Calculated properties

1. C12H8N4NiO2 [P21/c, #14]: r2SCAN+rVV10 energy above hull (E_hull) 233 meV per atom, E_coh 5.33 eV/atom, ρ 1.81 g cm⁻³